Simulation summary

HSE predicts that orthorhombic BiCuS2 [Pnma] has an optical dielectric constant of 10.6, a refractive index of 3.26, a birefringence Δn of 0.179, a reflectance in the transparent region below the gap of 0.281 and a high-frequency polarizability α∞ of 15.7 Å³ per formula unit.
GGA-PBEsol predicts that cubic VPtGa [F-43m] has a Voigt–Reuss–Hill shear modulus of 59.26 GPa, an E_VRH of 159.8 GPa, an elastic tensor component C11 of 228.9 GPa, an elastic tensor component C12 of 149.7 GPa and an elastic tensor component C44 of 77.70 GPa.
r²SCAN gives orthorhombic Rb2Pd3US6 [Fmmm] an occupied U 5f band center relative to the valence band maximum of -0.93 eV, an electron occupation of the 3p subshell per sulfur atom of 4.6 and an occupied S 3p band center relative to the valence band maximum of -3.29 eV.
r²SCAN predicts that orthorhombic Ba2PuN3 [Cmcm] has a net spin moment of 0.00 μB/atom.
r2SCAN+rVV10 gives In16Nb15ReO48 [R3] (remark: the magnetic order is undecided) a largest atom-resolved magnetic moment of 1.27 μ_B, a magnetisation μ0M of 0.03 T, an abs((N_↑ − N_↓)/(N_↑ + N_↓)) at EF of 5 % and an E(lowest non-FM order) − E(FM) of 0.0 meV per magnetic atom.
MS1 predicts that rhombohedral HfAlS2 [R-3m] has a density of states within about 0.2 eV of the Fermi energy of 0.403 states/eV per atom.
PET-OMat-S (machine-learned potential) predicts that Zr3Pt3ZnAl2 [Amm2] has an atomic volume of 17.8 Å³ per atom.
r²SCAN predicts that the (11-1) surface of monoclinic SrMgCdP2 [P2_1/m] has a surface IP of 3.97 eV.
the study of a defect in DD-RSH-CAM (with r2SCAN+rVV10's lattice and size correction) gives a H interstitial defect in trigonal GaAsSe [P3m1] a donor level below the CBM (DD-RSH-CAM) of 0.70 eV, a DD-RSH-CAM acceptor ionisation energy of the defect, measured from the valence band edge of 0.36 eV, a depth of the deepest CTL from the closest band edge (DD-RSH-CAM functional) of 0.36 eV and a DD-RSH-CAM defect formation energy of the +1 hydrogen interstitial at the valence band edge (relative to gaseous H2) of 1.35 eV.
SOGGA gives B20 RuGe [P2_13] (under uniaxial strain of -1% in the [001] direction) (remark: without LO-TO splitting) a highest phonon wavenumber at q = 0 (without LO–TO splitting) of 308 cm-1.
r²SCAN predicts that tetragonal TaVRu [P4/nmm] has a colour parameter L* of 81, a redness (a*) of -1, a CIE b* of 1 and a chroma C* of 1.
r²SCAN predicts that tetragonal PdV4S8 [I-4m2] has an E_form of -0.97 eV/atom.
r2SCAN+D3(BJ) predicts that trigonal ZrTiSe2Te2 [P-3m1] has a crystallographic density Dx of 5.801 g/cc, an average nearest-neighbor distance of 2.727 Å, a unit-cell edge length a of 3.769 Å, a unit-cell parameter c of 12.85 Å and an average distance from the Ti site to its 6 nearest neighbors of 2.765 Å.
r2SCAN+rVV10 gives the (010) surface of triclinic MgCd2ZnGe4N8 [P1] (against: water) (remark: about 0.5 eV more on a face of like energy) a depth of the valence band maximum below the vacuum level in semilocal DFT of 5.89 eV and a surface semi-local DFT electron affinity (EA) of 3.71 eV.
GGA-PBEsol predicts that cubic Fe3Ni20B6 [Fm-3m] has a resistivity ρ at 300 K of 21.0 μΩ·cm.
r2SCAN+U predicts that tetragonal potassium chromium trifluoride (KCrF3) [P4/mmm] has a mean Cr spin magnetic moment including the spin polarization it induces of 4 μ_B.
r2SCAN+rVV10 gives MgSbS2Br [C2/m] an occupied Br 4p band center relative to the valence band maximum of -1.97 eV.
r2SCAN+rVV10 shifted to the HSE06 gap predicts that monoclinic TlGaI4 [P2_1/c] has a RI (long-wavelength limit) of 2.16, an optical dielectric constant of 4.67, a n at 589 nm of 2.26, a long-wavelength Δn of 0.018, a birefringence Δn at 589 nm of 0.022 and an Abbe number of 15.
r2SCAN+rVV10 with HSE06 band edges gives P4mm BaTiO3(100) on C2/c Ba2ZnO3(001) a valence band discontinuity ΔEv (positive if higher in the film) of -0.52 eV and a conduction band discontinuity ΔEc (positive if higher in the film) of -1.71 eV.
r2SCAN+U gives orthorhombic Mg3NiO4 [Cmmm] a Curie–Weiss temperature of 0.24 K.
r2SCAN+U predicts that monoclinic Na3Fe2SbO6 [C2/m] has a C44 of 41.9 GPa, a C55 of 49.9 GPa, a C66 of 15.6 GPa, a C15 of 3.5 GPa, a C25 of 0.5 GPa and a C35 of 5.4 GPa.
HSE gives SrPa2S6 [P-31m] a calculated Eg^dir of 2.96 eV, a calculated band gap with SOC of 2.78 eV and a calculated direct band gap with SOC of 2.78 eV.
r2SCAN+rVV10 gives the (010) surface of monoclinic Ag3SeF2 [P2_1/c] a surface energy γ of 0.59 J/m².
r²SCAN gives monoclinic Ag2SiTe3 [P2_1/c] a r2SCAN Eg w/o SOC of 0.78 eV.